{"formula": "Zn2Ni3O8 (zinc nickel oxide)", "sg": "C2/m", "xc": "r2SCAN+U", "bulk modulus K [GPa]": 172}
{"formula": "AgPS", "sg": "Pnma", "xc": "DFT-r2SCAN", "bulk modulus K [GPa]": 60}
{"formula": "AgIn3P2Te2", "sg": "P-4m2", "xc": "DFT-PBEsol", "bulk modulus K [GPa]": 55}
{"formula": "Cu3GeO4", "sg": "Cm", "xc": "DFT-r2SCAN", "bulk modulus K [GPa]": 99}